Compound; Symmetry; Case; measured; Method; Calculated bandgap energy [eV]
tetragonal CuPt3Mn2; P4/mmm; -; -; DFT (r2SCAN); 0.00
BN; F-43m; -; band gap = 6.0 eV (cubic (zincblende), indirect); hybrid DFT (HSE06); 5.80
orthorhombic Ga3N2P(110); Cmc2_1; 10.2 Å slab; -; HISS; 3.21
orthorhombic Ti2Mg2CaO7; Imm2; -; -; hybrid DFT (HSE06); 3.95